formula, symmetry, method, ΔEf [eV/atom]
Cu2RuTe3, Pmn21, r²SCAN+rVV10, -0.19